Calculated properties

formula; space group; functional; E(VB) − E(VB−1) in the spin channel of the valence-band maximum [eV]
NiFe5P6O24; P1; r²SCAN+U; 0.00